Calculated properties

MoCu3 (space group Pmmm) / r²SCAN / unit-cell volume (Z = 1) 50.45 Å³ / volume per atom 12.61 Å³
Zn2GaO2N (space group Cmc2_1) / HSE06+D3 / unit-cell volume 276.5 Å³ / number of formula units Z 4
KAsO2 (space group Pbcm) / PBEsol / unit-cell volume 286.6 Å³ / number of atoms in the cell 16
PbCdSeS (space group I-4m2) / LDA / unit-cell volume 373.2 Å³ / number of atoms in the cell 16
CaMg7Ga16Te16Se16 (space group C2) / HSEsol / unit-cell volume 3186 Å³ / number of formula units Z 2 / volume per atom 28.45 Å³
NiFe2Se4 (space group C2/m) / r²SCAN / unit-cell volume 258.3 Å³ / number of formula units Z 2
Na6CSe (space group Pmmm) / PBEsol / unit-cell volume 224.2 Å³ / number of formula units Z 1
Sr3GeO5 (space group P4/ncc) / r²SCAN / unit-cell volume 556.2 Å³ / number of atoms in the cell 36
Na3GaP2 (space group I-42d) / r²SCAN / unit-cell volume (Z = 4) 507.1 Å³ / volume per atom 21.13 Å³
Cd3Mg3S2Se4 (space group P3m1) / B3LYP / unit-cell volume 328.4 Å³ / number of atoms in the cell 12
cubic PbHfO3 / revPBE / unit-cell volume (5 atoms) 73.00 Å³
BaAgZnAs2 (space group I-4m2) / r²SCAN / unit-cell volume 234.0 Å³ / number of formula units Z 2 / volume per atom 23.40 Å³
Fe4PdNi5 (space group Pmmm) / PBEsol / unit-cell volume 112.2 Å³ / number of formula units Z 1 / volume per atom 11.22 Å³
ZnSnF6 (space group R-3) / MACE-MPA-0 (machine-learned potential) / unit-cell volume (hexagonal axes) 360.1 Å³ / number of atoms in the cell 24 / volume per atom 15.00 Å³
Cu2CoSe3 (space group I4/mmm) / r²SCAN+rVV10 / unit-cell volume (Z = 2) 210.6 Å³
SrCd6Ag4 (space group P-6m2) / HSE06 / unit-cell volume 252.9 Å³ / number of formula units Z 1